DFT results

| Crystal | Space group | Case | Functional | Result | observed |
|---|---|---|---|---|---|
| CeZnMg | No. 194 | - | SevenNet-l3i5 (machine-learned potential) | lowest Γ-point phonon frequency excluding acoustic modes (imaginary reported as negative) 71.05 cm⁻¹ | - |
| monoclinic Ga2S3 | No. 9 | +1.2% biaxial strain in the (001) plane | r2SCAN meta-GGA | lowest Γ-point phonon frequency excluding acoustic modes (imaginary reported as negative) 74.18 cm⁻¹; average high-frequency dielectric constant 5.386; directionally averaged long-wavelength refractive index 2.321 | unstrained Ga2S3 (γ, F-43m): electronic permittivity 5.8 (298 K, infrared reflectivity) |
| Cs4BiAsSb4 | No. 42 | - | r2SCAN meta-GGA | lowest Γ-point phonon frequency excluding acoustic modes (imaginary reported as negative) 13.13 cm⁻¹ | - |
| CdHg3Te4 | I-42m | +6.75% shear strain between [001] and [110] | PET-OMat-S (machine-learned potential) | lowest Γ-point phonon frequency excluding acoustic modes (imaginary reported as negative) 19.32 cm⁻¹ | - |
| Nb3Co2Mg3 | No. 189 | - | r2SCAN meta-GGA | lowest Γ-point phonon frequency excluding acoustic modes (imaginary reported as negative) 92.86 cm⁻¹ | - |
| Cu2CdGeS2Te2 | No. 42 | - | r2SCAN meta-GGA | lowest Γ-point phonon frequency excluding acoustic modes (imaginary reported as negative) 46.03 cm⁻¹ | - |
| gamma TiAl | - | +1.2% shear strain between [001] and [110] | PET-OMAD-S (machine-learned potential) | lowest Γ-point phonon frequency excluding acoustic modes (imaginary reported as negative) 266.5 cm⁻¹ | - |
| PdInBi | No. 186 | - | GGA-PBEsol | lowest Γ-point phonon frequency excluding acoustic modes (imaginary reported as negative) 40.71 cm⁻¹ | - |
| ScPdAuSn | No. 216 | - | GGA-PBEsol | lowest Γ-point phonon frequency excluding acoustic modes (imaginary reported as negative) 70.80 cm⁻¹ | - |
| half-Heusler HfRhAs | - | - | DFT-LDA | lowest Γ-point phonon frequency excluding acoustic modes (imaginary reported as negative) 181.7 cm⁻¹ | - |
| HfTiZr2Pt2Si6 | No. 8 | - | SevenNet-l3i5 (machine-learned potential) | lowest Γ-point phonon frequency excluding acoustic modes (imaginary reported as negative) 45.93 cm⁻¹ | - |
| CaGa2O4 | Cmcm | - | r²SCAN+D3(BJ)-ATM | lowest Γ-point phonon frequency excluding acoustic modes (imaginary reported as negative) 24.33 cm⁻¹; average high-frequency dielectric constant 4.040; directionally averaged long-wavelength refractive index 2.010 | CaGa2O4 (phase not stated): refractive index 1.751 (at 589 nm, least principal value) |
| TaW5 | C2/m | - | HSE12s | lowest Γ-point phonon frequency excluding acoustic modes (imaginary reported as negative) 140.1 cm⁻¹ | - |
| KAlS2 | No. 119 | - | MACE-MPA-0 (machine-learned potential) | lowest Γ-point phonon frequency excluding acoustic modes (imaginary reported as negative) 97.05 cm⁻¹ | - |
| CaAu2AgZn2 | P-3m1 | - | BEEF-vdW | lowest Γ-point phonon frequency excluding acoustic modes (imaginary reported as negative) 56.27 cm⁻¹ | - |
| InGa2Al3P6 | No. 115 | - | GFN1-xTB (tight binding) | lowest Γ-point phonon frequency excluding acoustic modes (imaginary reported as negative) 51.77 cm⁻¹ | - |
| PdS | P63/mmc | -1% biaxial strain in the (0001) plane | r2SCAN meta-GGA | lowest Γ-point phonon frequency excluding acoustic modes (imaginary reported as negative) 91.81 cm⁻¹ | - |
| Rb2LiAlF6 | No. 164 | -3% biaxial strain in the (11-20) plane | r2SCAN meta-GGA | lowest Γ-point phonon frequency excluding acoustic modes (imaginary reported as negative) 65.43 cm⁻¹ | - |
| coloradoite (HgTe) | - | -1% uniaxial strain along [110] | GGA-PBEsol | lowest Γ-point phonon frequency excluding acoustic modes (imaginary reported as negative) 109.7 cm⁻¹ | - |
| β-W | - | +1% uniaxial strain along [110], other dimensions held | EAM (force field) | lowest Γ-point phonon frequency excluding acoustic modes (imaginary reported as negative) 93.94 cm⁻¹ | - |
| Hg2STe | No. 115 | - | r2SCAN meta-GGA | lowest Γ-point phonon frequency excluding acoustic modes (imaginary reported as negative) 13.47 cm⁻¹ | - |
| PbBrI | No. 166 | - | DFT-LDA | lowest Γ-point phonon frequency excluding acoustic modes (imaginary reported as negative) 18.38 cm⁻¹ | - |
| MgIn2Se4 | I-42m | - | GGA-PBEsol | lowest Γ-point phonon frequency excluding acoustic modes (imaginary reported as negative) 62.53 cm⁻¹ | - |
| Nb3Si5As | C2 | on the lattice of Nb3Ge5As | r2SCAN meta-GGA | lowest Γ-point phonon frequency excluding acoustic modes (imaginary reported as negative) 130.9 cm⁻¹ | - |